Computed values

At the r2SCAN level, PuZn2 (Fd-3m) shows a density of 11.04 g/cm^3, a decomposition energy (negative if stable) of 41 meV atom⁻¹, an E<sub>coh</sub> per atom of 2.34 eV atom⁻¹ and a density of states at the Fermi level of 0.71 per eV per atom. As measured, it has a density of 10.54 g/cm³ (Cu2Mg type, X-ray density).
According to r²SCAN+U+rVV10, GdMnO<sub>4</sub>Sr (I4mm) has a density of 6.77 g/cm^3, a decomposition energy (negative if stable) of 46 meV atom⁻¹ and a density of states at the Fermi level of 0.14 per eV per atom.
According to r2SCAN, LiTlZr<sub>2</sub> (P4/mmm) has a density of 7.88 g/cm^3, a decomposition energy (negative if stable) of 137 meV atom⁻¹, an E<sub>coh</sub> per atom of 3.81 eV atom⁻¹ and a density of states at the Fermi level of 0.83 per eV per atom.
According to r2SCAN, O<sub>6</sub>ReSr<sub>2</sub>Tc (I4/m) has a density of 7.42 g/cm^3, a decomposition energy (negative if stable) of 26 meV atom⁻¹ and an E<sub>coh</sub> per atom of 5.82 eV atom⁻¹.
At the r2SCAN level, GeLa<sub>2</sub>Ni (Amm2) shows a density of 6.69 g/cm^3, an E<sub>coh</sub> per atom of 4.71 eV atom⁻¹ and a density of states at the Fermi level of 0.54 per eV per atom.
According to PBEsol, La6RuPt (P21/m) has a density of 7.93 g/cm^3 and a density of states at the Fermi level of 1.23 per eV per atom.
According to PBEsol, KAgI2 (I4/mcm) has a density of 5.04 g/cm^3.
According to r2SCAN, GeLuTi (I4/mmm) (spin-unpolarized) has a density of 8.22 g/cm^3, an E<sub>coh</sub> per atom of 5.02 eV atom⁻¹ and a density of states at the Fermi level of 1.155 per eV per atom.
At the r2SCAN level, Cs2MgSiO4 (I-4) shows a density of 4.58 g/cm^3, a decomposition energy (negative if stable) of -26 meV atom⁻¹ and an E<sub>coh</sub> per atom of 5.02 eV atom⁻¹.
At the PBE level, NbRh3 (Pm-3m) shows a density of 11.32 g/cm^3, a decomposition energy (negative if stable) of 7 meV atom⁻¹, an E<sub>coh</sub> per atom of 6.58 eV atom⁻¹ and a density of states at the Fermi level of 0.56 per eV per atom.
At the r2SCAN level, MoO2(OH)2 (Fmm2) shows a density of 3.54 g/cm^3, a decomposition energy (negative if stable) of 50 meV atom⁻¹ and an E<sub>coh</sub> per atom of 4.68 eV atom⁻¹. In the lab, MoO2(OH)2 (phase not stated) shows a density of 3.112 g/cm³.
According to PBE, Zr4Zn3Ga11 (Pmmm) has a density of 7.00 g/cm^3, a decomposition energy (negative if stable) of 21 meV atom⁻¹, an E<sub>coh</sub> per atom of 3.58 eV atom⁻¹ and a density of states at the Fermi level of 0.31 per eV per atom.
At the r2SCAN level, Cu<sub>6</sub>NiSn<sub>2</sub> (P3m1) shows a density of 9.28 g/cm^3, a decomposition energy (negative if stable) of 78 meV atom⁻¹, an E<sub>coh</sub> per atom of 3.81 eV atom⁻¹ and a density of states at the Fermi level of 0.26 per eV per atom.
At the r2SCAN level, RhPt3Al3Si (R3) shows a density of 11.72 g/cm^3, a decomposition energy (negative if stable) of 67 meV atom⁻¹, an E<sub>coh</sub> per atom of 5.72 eV atom⁻¹ and a density of states at the Fermi level of 0.11 per eV per atom.
According to r2SCAN, ferric hydroxide (Fe(OH)<sub>3</sub>) (Cc) has a density of 3.36 g/cm^3, a decomposition energy (negative if stable) of 35 meV atom⁻¹ and an E<sub>coh</sub> per atom of 4.12 eV atom⁻¹. Experiment gives Fe(OH)3 (monoclinic, P21/c) a density of 3120 kg/m³. Experiment gives Fe(OH)3 (phase not stated) a cohesive energy of 2639.8 kJ/mol (standard enthalpy of atomisation at 298 K).
At the r2SCAN level, AlO<sub>2</sub>Tl (Fd-3m) shows a density of 6.84 g/cm^3, a decomposition energy (negative if stable) of 57 meV atom⁻¹ and an E<sub>coh</sub> per atom of 5.11 eV atom⁻¹.
According to PBE, BNbO<sub>4</sub> (I4<sub>1</sub>/a) has a density of 5.56 g/cm^3, a decomposition energy (negative if stable) of 203 meV atom⁻¹ and an E<sub>coh</sub> per atom of 6.63 eV atom⁻¹. Experimentally, BNbO4 (zircon type, I41/amd) has a density of 5.27 g/cm³ (X-ray density).
According to r²SCAN+U, Ba<sub>4</sub>CoO<sub>12</sub>Re<sub>2</sub> (R-3m) has a density of 7.43 g/cm^3.
At the r2SCAN level, cobalt metaborate (CoB<sub>2</sub>O<sub>4</sub>) (I-4) shows a density of 4.11 g/cm^3, a decomposition energy (negative if stable) of 54 meV atom⁻¹ and an E<sub>coh</sub> per atom of 6.21 eV atom⁻¹.
According to r²SCAN+rVV10, Cl<sub>4</sub>Cr<sub>5</sub>S<sub>3</sub> (P1) has a density of 3.59 g/cm^3, a decomposition energy (negative if stable) of 38 meV atom⁻¹ and an E<sub>coh</sub> per atom of 3.91 eV atom⁻¹.
At the r2SCAN level, Al<sub>2</sub>Na<sub>4</sub>O<sub>13</sub>Si<sub>4</sub> (I-42m) shows a density of 2.38 g/cm^3, a decomposition energy (negative if stable) of 96 meV atom⁻¹ and an E<sub>coh</sub> per atom of 5.70 eV atom⁻¹.
At the r2SCAN level, ThSi2-type barium digermanide shows a density of 5.55 g/cm^3, a decomposition energy (negative if stable) of 49 meV atom⁻¹, an E<sub>coh</sub> per atom of 3.85 eV atom⁻¹ and a density of states at the Fermi level of 0.37 per eV per atom. Experiment gives it a density of 5.6 g/cm³ (alpha-ThSi2 type, high-pressure phase, measured density).
According to r2SCAN, Br<sub>9</sub>Nb<sub>2</sub>S<sub>4</sub>Tl<sub>5</sub> (Immm) has a density of 5.70 g/cm^3, a decomposition energy (negative if stable) of -1 meV atom⁻¹ and an E<sub>coh</sub> per atom of 3.35 eV atom⁻¹.
At the r²SCAN+rVV10 level, NaPtRbS<sub>2</sub> (Cmc2<sub>1</sub>) shows a density of 5.23 g/cm^3, a decomposition energy (negative if stable) of 35 meV atom⁻¹ and an E<sub>coh</sub> per atom of 3.87 eV atom⁻¹.
According to r²SCAN+rVV10, KNb<sub>2</sub>Se<sub>4</sub> (Pnnm) has a density of 5.07 g/cm^3, an E<sub>coh</sub> per atom of 4.79 eV atom⁻¹ and a density of states at the Fermi level of 0.50 per eV per atom.
According to PBE, Cr<sub>3</sub>O<sub>6</sub>V (R3) has a density of 5.15 g/cm^3, a decomposition energy (negative if stable) of 19 meV atom⁻¹, an E<sub>coh</sub> per atom of 5.68 eV atom⁻¹ and a density of states at the Fermi level of 0.54 per eV per atom.
According to r²SCAN+rVV10, Au<sub>4</sub>Hg<sub>2</sub>S<sub>3</sub>Se (P2<sub>1</sub>) has a density of 9.90 g/cm^3 and an E<sub>coh</sub> per atom of 2.99 eV atom⁻¹.
At the r2SCAN level, Cr<sub>3</sub>O<sub>8</sub> (P-3) shows a density of 3.09 g/cm^3 and an E<sub>coh</sub> per atom of 4.78 eV atom⁻¹.
At the r²SCAN+rVV10 level, CmAsTe (I4/mmm) shows a density of 9.68 g/cm^3, a decomposition energy (negative if stable) of 65 meV atom⁻¹, an E<sub>coh</sub> per atom of 4.47 eV atom⁻¹ and a density of states at the Fermi level of 0.35 per eV per atom.
At the r²SCAN0 level, Cl<sub>6</sub>NaRb<sub>2</sub>Tm (Fm-3m) shows a density of 3.27 g/cm^3 and a decomposition energy (negative if stable) of 10 meV atom⁻¹.
At the r2SCAN level, CuRhS2 (P3m1) shows a density of 5.92 g/cm^3, a decomposition energy (negative if stable) of 96 meV atom⁻¹ and an E<sub>coh</sub> per atom of 4.22 eV atom⁻¹.
At the r2SCAN level, NaMnF4 (P21/c) shows a density of 3.30 g/cm^3, a decomposition energy (negative if stable) of -23 meV atom⁻¹ and an E<sub>coh</sub> per atom of 4.26 eV atom⁻¹.